When 1T-hafnium(IV) selenide is calculated with PET-MAD-S 1.6+D3(BJ) (machine-learned potential), the cell volume V is 75.33 Å³, the number of atoms in the cell is 3 and the volume per atom is 25.11 Å³.
We ran LDA on rhombohedral In$_{2}$PAs [No. 166] and found that its conventional cell volume (hexagonal axes) is 251.8 Å³ and its number of formula units Z is 3.
We ran r2SCAN+U on rhombohedral Ca$_{3}$Fe$_{2}$W$_{2}$O$_{12}$ [No. 160] and found that its conventional cell volume (hexagonal axes, Z = 3) is 702.2 Å³.
We ran LDA on V13Ni3 [P4/mmm] and found that its cell volume V (16 atoms) is 193.7 Å³.
When cubic MoAg [No. 221] is calculated with PET-OMat-S (machine-learned potential), the unit-cell volume is 33.29 Å³ and the number of formula units Z is 1.
We ran HSEsol on hexagonal Nb$_{4}$WC$_{2}$N$_{3}$ [No. 187] and found that its conventional cell volume (Z = 1) is 105.4 Å³.
We ran r2SCAN+rVV10 on orthorhombic La$_{2}$SnS$_{5}$ [No. 55] and found that its unit cell volume is 359.7 Å³, its number of atoms in the cell is 16 and its volume per atom is 22.48 Å³.
When monoclinic Pb$_{3}$GeO$_{5}$ [No. 4] is calculated with r2SCAN+rVV10, the volume of the conventional unit cell is 297.9 Å³ and the number of formula units Z is 2.
When tetragonal MnFeGa$_{2}$ [No. 123] is calculated with r²SCAN, the unit cell volume (Z = 1) is 53.84 Å³.
When cubic SrEuCrNbO$_{6}$ [No. 216] is calculated with r²SCAN, the unit cell volume (40 atoms) is 488.4 Å³.
We ran PET-OMAD-S (machine-learned potential) on CuAu-ordered copper indium disulfide [No. 115] and found that its conventional cell volume is 83.09 Å³ and its number of atoms in the cell is 4.
When trigonal NaBiSeTe [No. 156] is calculated with PBEsol, the unit cell volume (4 atoms) is 138.5 Å³.
We ran PBEsol on hexagonal TaNbN$_{2}$ [No. 174] and found that its cell volume is 135.0 Å³ and its number of formula units Z is 3.
When In3GaS4 [P3m1] is calculated with PBE+D3(BJ), the volume of the unit cell is 199.3 Å³ and the number of formula units Z is 1.
We ran r²SCAN on rhombohedral Co$_{2}$Be$_{3}$ [No. 166] and found that its unit cell volume (hexagonal axes) is 130.2 Å³, its number of atoms in the cell is 15 and its volume per atom is 8.680 Å³.
When In2Al2TeS5 [P31] is calculated with HSE06, the unit-cell volume (30 atoms) is 771.6 Å³ and the volume per atom is 25.72 Å³.
We ran OFR2 on tetragonal Ti$_{4}$MoAl$_{3}$ [No. 139] and found that its volume of the unit cell is 251.8 Å³ and its number of formula units Z is 2.
We ran r²SCAN on triclinic Ra$_{6}$Bi$_{2}$O$_{11}$ [No. 1] and found that its cell volume V (Z = 1) is 391.4 Å³ and its volume per atom is 20.60 Å³.
We ran PBEsol on trigonal Y$_{3}$AgCd$_{2}$ [No. 164] and found that its unit cell volume is 145.9 Å³ and its number of formula units Z is 1.
When Fe3Co [Cmcm] is calculated with r²SCAN, the cell volume (Z = 4) is 183.2 Å³.
When Sn3Ge [C2/c] is calculated with PBEsol, the cell volume V is 396.5 Å³, the number of formula units Z is 4 and the volume per atom is 24.78 Å³.
We ran HSE06 on orthorhombic SrH$_{2}$F$_{4}$ [No. 70] and found that its volume of the unit cell is 706.0 Å³ and its number of atoms in the cell is 56.
When tetragonal SrAuF [No. 129] is calculated with PBE0, the unit-cell volume (6 atoms) is 126.9 Å³ and the volume per atom is 21.15 Å³.
When orthorhombic GeNF [No. 36] is calculated with r2SCAN+rVV10, the volume of the conventional unit cell is 151.7 Å³, the number of atoms in the cell is 12 and the volume per atom is 12.64 Å³.
When trigonal NiPt$_{2}$P$_{6}$ [No. 147] is calculated with r²SCAN, the conventional cell volume (36 atoms) is 539.3 Å³.
When cubic WCrO$_{6}$ [No. 225] is calculated with CHGNet 0.3.0 (machine-learned potential), the conventional cell volume (Z = 4) is 421.6 Å³.
When YAgPb2S4 [P2/m] is calculated with PBEsol, the unit-cell volume is 183.9 Å³, the number of atoms in the cell is 8 and the volume per atom is 22.99 Å³.
We ran r²SCAN on villiaumite (sodium fluoride) and found that its volume of the conventional unit cell (Z = 4) is 95.53 Å³ and its volume per atom is 11.94 Å³.
When rhombohedral ZrNb$_{3}$N$_{4}$ [No. 166] is calculated with PET-MAD-S 1.6 (machine-learned potential), the unit cell volume (hexagonal axes) is 267.1 Å³ and the number of formula units Z is 3.
When rhombohedral BaLa$_{2}$Pt [No. 166] is calculated with r2SCAN+SOC, the volume of the conventional unit cell (hexagonal axes, Z = 3) is 504.7 Å³.
We ran rev-vdW-DF2 on cubic carbon ditelluride [No. 205] (remark: doubtful: two programs disagree under rev-vdW-DF2) and found that its unit-cell volume (12 atoms) is 416.0 Å³ and its volume per atom is 34.67 Å³.
We ran MACE-MPA-0 (machine-learned potential) on monoclinic CsTlPdS$_{2}$ [No. 8] and found that its unit-cell volume (Z = 2) is 298.2 Å³.